{"compound": "NbV3Mo6", "space_group": "No. 2", "method": "r2SCAN meta-GGA", "plasma frequency [eV]": 5.64, "Fermi-surface rms average of vF [×10⁵ m/s]": 5.68, "product of resistivity and mean free path [×10⁻¹⁶ Ω m²]": 9.56, "plasma frequency along the direction where it is lowest [eV]": 4.88, "maximum plasma energy ħω_p [eV]": 6.85, "ρ × λ (best axis) [×10⁻¹⁶ Ω m²]": 6.67}
{"compound": "ScCo2SiC", "space_group": "No. 63", "method": "r2SCAN meta-GGA", "plasma frequency [eV]": 3.12, "Fermi-surface rms average of vF [×10⁵ m/s]": 3.88, "product of resistivity and mean free path [×10⁻¹⁶ Ω m²]": 20.6, "plasma frequency along the direction where it is lowest [eV]": 2.80, "maximum plasma energy ħω_p [eV]": 3.50, "ρ × λ (best axis) [×10⁻¹⁶ Ω m²]": 17.1}
{"compound": "BaBi4O6Cl2", "space_group": "I4/mmm", "method": "r²SCAN+rVV10", "plasma frequency [eV]": 0.81, "Fermi-surface rms average of vF [×10⁵ m/s]": 2.35, "product of resistivity and mean free path [×10⁻¹⁶ Ω m²]": 233, "plasma frequency along the direction where it is lowest [eV]": 0.17, "maximum plasma energy ħω_p [eV]": 0.99, "ρ × λ (best axis) [×10⁻¹⁶ Ω m²]": 157}
{"compound": "Sr2ZnBi2", "space_group": "No. 72", "method": "r²SCAN+rVV10", "plasma frequency [eV]": 0.28, "Fermi-surface rms average of vF [×10⁵ m/s]": 2.07, "plasma frequency along the direction where it is lowest [eV]": 0.24, "maximum plasma energy ħω_p [eV]": 0.32}
{"compound": "Ca3Pt2Sn7", "space_group": "No. 65", "method": "r2SCAN meta-GGA", "plasma frequency [eV]": 4.47, "Fermi-surface rms average of vF [×10⁵ m/s]": 6.44, "product of resistivity and mean free path [×10⁻¹⁶ Ω m²]": 17.2, "plasma frequency along the direction where it is lowest [eV]": 2.81, "maximum plasma energy ħω_p [eV]": 5.12, "ρ × λ (best axis) [×10⁻¹⁶ Ω m²]": 13.2}
{"compound": "Pt5Cu2Ga", "space_group": "No. 55", "method": "r2SCAN meta-GGA", "plasma frequency [eV]": 4.07, "Fermi-surface rms average of vF [×10⁵ m/s]": 4.03, "product of resistivity and mean free path [×10⁻¹⁶ Ω m²]": 13.4, "plasma frequency along the direction where it is lowest [eV]": 3.39, "maximum plasma energy ħω_p [eV]": 4.39, "ρ × λ (best axis) [×10⁻¹⁶ Ω m²]": 11.5}
{"compound": "La6As3PS2", "space_group": "No. 12", "method": "r²SCAN+rVV10", "plasma frequency [eV]": 3.61, "Fermi-surface rms average of vF [×10⁵ m/s]": 6.75, "product of resistivity and mean free path [×10⁻¹⁶ Ω m²]": 26.2, "plasma frequency along the direction where it is lowest [eV]": 3.59, "maximum plasma energy ħω_p [eV]": 3.62, "ρ × λ (best axis) [×10⁻¹⁶ Ω m²]": 25.6}
{"compound": "Sc3RuSi3", "space_group": "No. 62", "method": "r2SCAN meta-GGA", "plasma frequency [eV]": 1.90, "Fermi-surface rms average of vF [×10⁵ m/s]": 2.26, "product of resistivity and mean free path [×10⁻¹⁶ Ω m²]": 33.9, "plasma frequency along the direction where it is lowest [eV]": 1.17, "maximum plasma energy ħω_p [eV]": 2.68, "ρ × λ (best axis) [×10⁻¹⁶ Ω m²]": 19.5}